Computed values

crystal	space group	theory	result
orthorhombic MoN2RuTi2	Imm2	DFT (r2SCAN)	volume of the conventional unit cell 139.0 Å³; number of formula units Z 2
orthorhombic Ag2BaS4Sn	I222	optB88-vdW	volume of the conventional unit cell 416.6 Å³; number of formula units Z 2; volume per atom 26.04 Å³